LiMgH<sub>3</sub> [R3c] / DFT (r2SCAN) (remark: the crystal is unstable) / energy cost of H<sub>2</sub> loss 0.75 eV per molecule